Calculated properties

Formula; Space group; Method; Mean Bader effective charge QB of La [e]; Mean Bader effective charge QB of Ni [e]; Mean Bader effective charge QB of Ir [e]
La2NiIr2; Immm; DFT-r2SCAN; 1.41; -0.23; -1.29